DFT results

Zn0.5Cd0.5S0.1875Se0.5625Te0.25/Zn0.3125Cd0.375Mg0.3125S0.6875Se0.3125 heterojunction on InP(001) by HSE06 + SOC → ΔEc (Zn0.3125Cd0.375Mg0.3125S0.6875Se0.3125 relative to Zn0.5Cd0.5S0.1875Se0.5625Te0.25) 0.224 eV, ΔEv (Zn0.5Cd0.5S0.1875Se0.5625Te0.25 relative to Zn0.3125Cd0.375Mg0.3125S0.6875Se0.3125) 0.828 eV, theoretical band gap of Zn0.5Cd0.5S0.1875Se0.5625Te0.25 1.503 eV, theoretical band gap of Zn0.3125Cd0.375Mg0.3125S0.6875Se0.3125 2.554 eV
Hg0.375Mg0.625S0.8125Te0.1875/Zn0.25Cd0.25Mg0.5Se heterojunction on InP(001) by HSE06 + SOC → ΔEc (Zn0.25Cd0.25Mg0.5Se relative to Hg0.375Mg0.625S0.8125Te0.1875) 0.519 eV, ΔEv (Hg0.375Mg0.625S0.8125Te0.1875 relative to Zn0.25Cd0.25Mg0.5Se) 0.211 eV, theoretical band gap of Hg0.375Mg0.625S0.8125Te0.1875 1.829 eV, theoretical band gap of Zn0.25Cd0.25Mg0.5Se 2.560 eV
In0.75Al0.25As0.75Sb0.25/GaSb heterojunction on GaSb(001) by HSE06 + SOC → ΔEc (GaSb relative to In0.75Al0.25As0.75Sb0.25) 0.528 eV, ΔEv (In0.75Al0.25As0.75Sb0.25 relative to GaSb) -0.469 eV, theoretical band gap of In0.75Al0.25As0.75Sb0.25 0.531 eV, theoretical band gap of GaSb 0.589 eV
Zn0.625Cd0.375S0.125Se0.875/ZnSe on GaAs(110) by HSE06 + SOC → ΔEc (ZnSe relative to Zn0.625Cd0.375S0.125Se0.875) 0.319 eV, ΔEv (Zn0.625Cd0.375S0.125Se0.875 relative to ZnSe) 0.103 eV, theoretical band gap of Zn0.625Cd0.375S0.125Se0.875 1.90 eV, theoretical band gap of ZnSe 2.32 eV